Within HSE06 hybrid DFT, RuSi64 [P-43m] is found to have a calculated band gap of 0.82 eV. C16H8F4N2S2 [P2_1/c] was studied in HSE06 hybrid DFT, where its calculated band gap equals 3.81 eV. Within GGA-PBEsol, AlCHf3 [Cmcm] is found to have a calculated band gap of 0.00 eV. Cl5Li2Mn [Cm] was studied in r2SCAN+U, where its calculated band gap equals 1.34 eV.